DFT results

| Formula | Symmetry | System | Theory | Average isomer shift relative to the SmPd3 source [mm/s] |
|---|---|---|---|---|
| Gd5Bi3 | Pnma | recoil-free γ-ray resonance absorption by gadolinium-155 | r2SCAN+rVV10 | 0.46 |
| Gd2CoSi2 | C2/m | 155Gd Mössbauer spectrum | r2SCAN meta-GGA | 0.39 |